Simulation summary

crystal, symmetry, method, result
VWMo₃, "Cmcm, orthorhombic", DFT-r2SCAN, worst-axis ρ_0λ 10.0 ×10⁻¹⁶ Ω m²
Li₂AuCd₂, "C2/m, monoclinic", DFT-r2SCAN, worst-axis ρ_0λ 14.5 ×10⁻¹⁶ Ω m²
Ti5CrIr4, P4/mmm, DFT-r2SCAN, worst-axis ρ_0λ 62.1 ×10⁻¹⁶ Ω m²
Ca₃Au₄Si₂, "C2/m, monoclinic", DFT-r2SCAN, worst-axis ρ_0λ 50.2 ×10⁻¹⁶ Ω m²
Ru3Rh, P-6m2, DFT-r2SCAN, worst-axis ρ_0λ 7.76 ×10⁻¹⁶ Ω m²
Ti₂CoPt, "P4/mmm, tetragonal", DFT-r2SCAN, worst-axis ρ_0λ 33.8 ×10⁻¹⁶ Ω m²; transport spin polarization P_t 3 %
Zr₂Pt₅Si₃, "Cmc2₁, orthorhombic", DFT-r2SCAN, worst-axis ρ_0λ 45.4 ×10⁻¹⁶ Ω m²
GdMn₄Al₈, "I4/mmm, tetragonal", DFT-r2SCAN, worst-axis ρ_0λ 18.3 ×10⁻¹⁶ Ω m²; transport spin polarization P_t 27 %
WCoPt6, C2/m, DFT-r2SCAN, worst-axis ρ_0λ 15.9 ×10⁻¹⁶ Ω m²; transport spin polarization P_t 10 %
La₂Fe₃IrGe₄, "P4̄m2, tetragonal", DFT-r2SCAN, worst-axis ρ_0λ 56.4 ×10⁻¹⁶ Ω m²
Ag₉ZnGa₂, "P4/mmm, tetragonal", DFT-r2SCAN, worst-axis ρ_0λ 11.7 ×10⁻¹⁶ Ω m²
Ba₃MgSn₂O₉, "P3̄m1, trigonal", DFT-r2SCAN, worst-axis ρ_0λ 84.0 ×10⁻¹⁶ Ω m²; transport spin polarization P_t -100 %